DFT results

BiLi3Te4 (I4/mmm, No. 139) by DFT-PBEsol => unit cell volume 418.8 Å³, number of atoms in the cell 16
NaHTe (P2_1/m, No. 11) by AM05 => unit cell volume 144.7 Å³, number of atoms in the cell 6
ScInN2 (P4/mmm) by MACE-MPA-0 (machine-learned potential) => unit cell volume (4 atoms) 49.02 Å³
TaS2 (R-3m, No. 166) by HSE06+D3(BJ) => unit cell volume (hexagonal axes, Z = 3) 165.9 Å³
Na2PtC6N6 (P-31m) by DFT (r2SCAN) => unit cell volume (Z = 1) 252.0 Å³, volume per atom 16.80 Å³
CsCl-type RuSi (Pm-3m, No. 221) by DFT (r2SCAN) => unit cell volume (Z = 1) 24.86 Å³
Bi3HfHgLa (P2_1/m, No. 11) by DFT-PBEsol => unit cell volume (12 atoms) 335.0 Å³
AlIn3N4 (P-43m, No. 215) by r2SCAN+rVV10 => unit cell volume (8 atoms) 112.5 Å³, volume per atom 14.06 Å³
Cs4AsI (R-3m) by DFT (r2SCAN) => unit cell volume (hexagonal axes, Z = 3) 1062 Å³
SnZnSrSe4 (I222, No. 23) by r2SCAN+rVV10 => unit cell volume (Z = 2) 385.7 Å³
RbLaHfZrO6 (Cm) by DFT-PBE => unit cell volume 289.4 Å³, number of formula units Z 2
AlIn2 (P2_1/m, No. 11) by DFT (r2SCAN) => unit cell volume 1803 Å³, number of atoms in the cell 78